Simulation summary

formula; space group; case; functional; result
ordered AgIn0.5Ga0.5TeSe; C2; hole carriers; HSE06 + SOC; "Seebeck coefficient at 300 K (doping 1e+18 per cm³) 442 μV/K; Seebeck coefficient at 300 K (doping 1e+19 per cm³) 263 μV/K; Seebeck coefficient at 300 K (doping 1e+20 per cm³) 124 μV/K; Seebeck coefficient at 300 K (doping 1e+21 per cm³) 38 μV/K"
Hf2AlSi2; Immm; -; HSE06; "density of states within about 0.2 eV of the Fermi level 0.328 states/eV per atom; shear modulus (Hill average) 88.97 GPa; Young's modulus (Hill average) 222.0 GPa; Poisson's ratio (Hill average) 0.248; longitudinal speed of sound in a polycrystal 5.501 km/s; transverse speed of sound in a polycrystal 3.186 km/s"